DFT results

We ran PBEsol on wurtzite CdTe (P63mc) and found that its volume of the conventional unit cell (Z = 2) is 136.9 Å³ and its volume per atom is 34.23 Å³.
We ran PBE on full-Heusler Co2MnSi and found that its unit cell volume (Z = 4) is 178.3 Å³.
When SbBrCl6 (C2/m, monoclinic) is calculated with optB86b-vdW, the volume of the conventional unit cell is 472.0 Å³ and the number of formula units Z is 2.
When TlCdPCl6 (P312, trigonal) is calculated with r2SCAN, the unit cell volume (9 atoms) is 263.9 Å³.
We ran HSE06 on K2PdS3 (C2/m, monoclinic) and found that its conventional cell volume is 562.8 Å³ and its number of atoms in the cell is 24.
When BaIrBr6 (R-3m, rhombohedral) is calculated with PBEsol, the volume of the unit cell (hexagonal axes, Z = 3) is 692.4 Å³.
We ran PBEsol on Pb2CGe (R3m, rhombohedral) and found that its unit cell volume (hexagonal axes, Z = 3) is 253.8 Å³.
We ran PBEsol on In4AlBPAs5 (Cm, monoclinic) and found that its unit cell volume (24 atoms) is 576.1 Å³.
We ran r2SCAN on PbSnMgTe3 (C2, monoclinic) and found that its unit cell volume (12 atoms) is 377.0 Å³.
When BiPS (P1, triclinic) is calculated with r²SCAN+D3(BJ) (remark: doubtful: the cells may differ in a second way, such as a distortion that only some of them made, so their differences needn't come from the stated change), the cell volume is 152.0 Å³, the number of atoms in the cell is 6 and the volume per atom is 25.33 Å³.
When rutile stannic oxide (P4_2/mnm, tetragonal) is calculated with SG4, the conventional cell volume is 73.23 Å³ and the number of atoms in the cell is 6.
When Mg6AuZn (I4/mmm) is calculated with PET-OMat-S (machine-learned potential), the conventional cell volume is 326.0 Å³ and the number of atoms in the cell is 16.
When NiPtF6 (R-3, rhombohedral) is calculated with r²SCAN+rVV10, the volume of the unit cell (hexagonal axes, Z = 3) is 276.7 Å³.
We ran r2SCAN on NiRu2PtAl4 (R-3m, rhombohedral) and found that its cell volume V (hexagonal axes) is 313.0 Å³ and its number of atoms in the cell is 24.
We ran r2SCAN on Ag3RhCl6 (P-31c) and found that its volume of the conventional unit cell (Z = 2) is 447.8 Å³.
When KSr2Ir6Ge2Si2As2 (I4/mmm, tetragonal) is calculated with r2SCAN, the volume of the unit cell is 587.1 Å³ and the number of atoms in the cell is 30.
We ran PET-OMat-S (machine-learned potential) on RhCu (P63/mmc) and found that its conventional cell volume is 52.75 Å³ and its number of formula units Z is 2.
We ran r2SCAN on PbBiAsS5 (P-1) and found that its volume of the conventional unit cell (Z = 2) is 416.7 Å³.
When B5N4P (Imm2, orthorhombic) is calculated with N12, the conventional cell volume (Z = 2) is 134.0 Å³ and the volume per atom is 6.702 Å³.
When WMo15 (Pm-3m, cubic) is calculated with PBEsol, the volume of the conventional unit cell is 245.4 Å³, the number of formula units Z is 1 and the volume per atom is 15.33 Å³.
We ran PBEsol on Ir4CuNi3 (Fmm2, orthorhombic) and found that its volume of the conventional unit cell is 401.7 Å³ and its number of formula units Z is 4.
When Hg2ZnCd3S2Se4 (P1, triclinic) is calculated with HSE06, the cell volume is 322.6 Å³, the number of atoms in the cell is 12 and the volume per atom is 26.88 Å³.
We ran PBE on ScAlN2 (C2/m) and found that its unit cell volume (24 atoms) is 243.3 Å³.
We ran PBE on zinc-blende SiGe (F-43m, cubic) and found that its unit-cell volume is 175.4 Å³ and its number of atoms in the cell is 8.
We ran LDA on Fe2Ga2Te5 (P-3m1, trigonal) (remark: not the ground state; doubtful) and found that its conventional cell volume is 217.1 Å³, its number of formula units Z is 1 and its volume per atom is 24.12 Å³.
We ran LDA on zinc silicon nitride (ZnSiN2) (P-6m2, hexagonal) and found that its unit-cell volume (Z = 1) is 44.16 Å³ and its volume per atom is 11.04 Å³.
When alpha-PbO2-type germanium oxide is calculated with rigid-ion Morse (force field), the conventional cell volume (12 atoms) is 112.2 Å³ and the volume per atom is 9.349 Å³.
We ran HSE03 on Mo2CSi (Imm2, orthorhombic) and found that its unit cell volume is 94.18 Å³, its number of atoms in the cell is 8 and its volume per atom is 11.77 Å³.
We ran PET-OMat-S (machine-learned potential) on rock-salt yttrium monosulfide (Fm-3m, cubic) and found that its volume of the conventional unit cell is 168.8 Å³ and its number of formula units Z is 4.
We ran PBEsol on B2 MgSc (Pm-3m, cubic) and found that its conventional cell volume is 45.23 Å³, its number of formula units Z is 1 and its volume per atom is 22.61 Å³.
When PuGa6 (P4/nbm, tetragonal) is calculated with r2SCAN, the cell volume V is 270.6 Å³ and the number of formula units Z is 2.
We ran r²SCAN+U on Tl2AgUBr8 (P2/m, monoclinic) and found that its unit-cell volume is 466.1 Å³, its number of formula units Z is 1 and its volume per atom is 38.84 Å³.